Calculations on monoclinic Pt$_{8}$PdB$_{5}$ (space group C2/m) with DFT (r2SCAN) yield a formation energy of -0.21 eV per atom. Calculations on monoclinic PuFr$_{3}$F$_{7}$ (space group Cm) with DFT (r2SCAN) yield a formation energy of -3.38 eV per atom.